DFT results

- HfScMgS4 (Imma): r²SCAN orbital-resolved DOS at EF for Sc 3d (eV⁻¹ per Sc atom) 0.79, orbital-resolved DOS at EF for Hf 5d (eV⁻¹ per Hf atom) 1.24, orbital-resolved DOS at EF for S 3p (eV⁻¹ per S atom) 0.068
- Pt2Ni13 (P-1): r²SCAN orbital-resolved DOS at EF for Ni 3d (eV⁻¹ per Ni atom) 0.92, orbital-resolved DOS at EF for Pt 5d (eV⁻¹ per Pt atom) 0.44
- La3Au2Sn4 (C2/m): r²SCAN orbital-resolved DOS at EF for La 5d (eV⁻¹ per La atom) 1.18, orbital-resolved DOS at EF for La 4f (eV⁻¹ per La atom) 0.088, orbital-resolved DOS at EF for Au 5d (eV⁻¹ per Au atom) 0.087, orbital-resolved DOS at EF for Sn 5s (eV⁻¹ per Sn atom) 0.026, orbital-resolved DOS at EF for Sn 5p (eV⁻¹ per Sn atom) 0.22
- AgPt2Mn (P4/mmm): r²SCAN orbital-resolved DOS at EF for Mn 3d (eV⁻¹ per Mn atom) 0.23, orbital-resolved DOS at EF for Pt 5d (eV⁻¹ per Pt atom) 0.35, orbital-resolved DOS at EF for Ag 4d (eV⁻¹ per Ag atom) 0.082
- NbWNi6 (Pmm2): r²SCAN orbital-resolved DOS at EF for Nb 4d (eV⁻¹ per Nb atom) 0.48, orbital-resolved DOS at EF for W 5d (eV⁻¹ per W atom) 0.85, orbital-resolved DOS at EF for Ni 3d (eV⁻¹ per Ni atom) 0.44
- ZrHf4Mg2 (Cmmm): r²SCAN orbital-resolved DOS at EF for Hf 5d (eV⁻¹ per Hf atom) 0.70, orbital-resolved DOS at EF for Zr 4d (eV⁻¹ per Zr atom) 1.31
- Hf2PaNa3Te6 (P-1): r²SCAN+rVV10 orbital-resolved DOS at EF for Pa 6d (eV⁻¹ per Pa atom) 0.41, orbital-resolved DOS at EF for Pa 5f (eV⁻¹ per Pa atom) 1.03, orbital-resolved DOS at EF for Hf 5d (eV⁻¹ per Hf atom) 0.52, orbital-resolved DOS at EF for Te 5s (eV⁻¹ per Te atom) 0.002, orbital-resolved DOS at EF for Te 5p (eV⁻¹ per Te atom) 0.040
- La2Cu4AlGe3 (P-4m2): r²SCAN orbital-resolved DOS at EF for La 5d (eV⁻¹ per La atom) 0.56, orbital-resolved DOS at EF for La 4f (eV⁻¹ per La atom) 0.086, orbital-resolved DOS at EF for Cu 3d (eV⁻¹ per Cu atom) 0.14, orbital-resolved DOS at EF for Al 3p (eV⁻¹ per Al atom) 0.33, orbital-resolved DOS at EF for Ge 4s (eV⁻¹ per Ge atom) 0.026, orbital-resolved DOS at EF for Ge 4p (eV⁻¹ per Ge atom) 0.37